{"compound": "SnSeS", "space_group": "P21/c", "method": "r²SCAN+rVV10", "STH level depth [eV]": 0.70, "hole self-trapping energy [eV]": 0.11}